Within r²SCAN+D3(BJ)-ATM, KYRuH6 (F-43m) is found to have a calculated largest spacing between adjacent energy levels near the Fermi level of 2.621 eV and a calculated gap between the highest occupied and lowest unoccupied levels of 2.621 eV. Na2MgAlF7 weberite was studied in SOGGA11, where its calculated largest spacing between adjacent energy levels near the Fermi level equals 8.320 eV and its calculated gap between the highest occupied and lowest unoccupied levels equals 8.320 eV. Within DFT-HSE06, Br substituting for Se in SrLaAsSe (R3m) (1 in 7) is found to have a calculated largest spacing between adjacent energy levels near the Fermi level of 1.419 eV and a calculated gap between the highest occupied and lowest unoccupied levels of 0.000 eV. A neutral O interstitial in Sr2Sc2O5 (C2/m) (36-atom cell) was studied in rMS-RPBEl, where its calculated largest spacing between adjacent energy levels near the Fermi level equals 4.305 eV and its calculated gap between the highest occupied and lowest unoccupied levels equals 4.305 eV.